Calculated properties

Si2SO3 in C2, No. 5; revTPSS; volume of the unit cell: 204.9 Å³; number of formula units Z: 2
Hf5Sn3 in P63/mcm; r²SCAN+rVV10; unit cell volume (16 atoms): 345.4 Å³; volume per atom: 21.59 Å³